BiSc2SbO8 (Cmmm, #65) by r2SCAN -> bulk modulus 179 GPa
Sr6Co5O15 (C2, #5) by r2SCAN+U -> rms displacement u_rms of Sr along [100] at T = 298 K 0.087 Å, root-mean-square displacement of strontium atoms along b at 298 K 0.078 Å, √⟨u_c²⟩ of Sr at 298 K 0.083 Å, rms displacement u_rms of Co along [100] at T = 298 K 0.062 Å, root-mean-square displacement of cobalt atoms along b at 298 K 0.064 Å, √⟨u_c²⟩ of Co at 298 K 0.065 Å
VN (P-62m) by HSE06 (remark: without LO-TO splitting) -> maximum zone-center phonon frequency (no LO-TO splitting) 761 cm⁻¹
Cu4Ni2Sn3Sb3 (R32, #155), +3% (11-20) biaxial strain, out-of-plane dimension fixed by PET-OMat-S (machine-learned potential) -> frequency of the lowest Γ-point optical mode (negative values denote imaginary frequencies) 62.00 cm⁻¹
ScTiAl6 (P4/mmm) by r2SCAN -> unscreened Drude ħω_p 5.21 eV, position of the lowest plasmon resonance 16.10 eV, solar absorptance at zero transmittance 41 %, luminous transmittance of a 10 nm thick film 17 %, hyperbolic window width 0.00 eV, mean ε2 over 800–2500 nm (interband only, no Drude term) 25
FeMoO3 (C2/m, #12) by r2SCAN+U -> net magnetization after relaxing the spin orientations 0.00 T, m_net per magnetic atom (spins free to rotate) 0.00 Bohr magnetons
BaPdCl5 (Immm, #71) by r2SCAN+rVV10 -> density-of-states mass m_d* for holes 2.6 m₀, effective density of states at the valence band edge at room temperature 1e+20 cm⁻³, energy separation to the next valence band of the same spin 1.04 eV
Rb2TeO4 (I4/mmm, #139) by r2SCAN (remark: without LO-TO splitting) -> maximum zone-center phonon frequency (no LO-TO splitting) 728 cm⁻¹